DFT results

Calculations on ZnSnN2 (space group Pmc21) (temperature: 50) with PET-MAD, anharmonic (SCPH), on a structure that the potential relaxed and DFT didn't yield a vibrational entropy at 50 K from SCPH with a machine-learning potential of 5.2 J/(mol K) and a dynamical stabilization temperature (SCPH, machine-learned potential) of 0.0 K.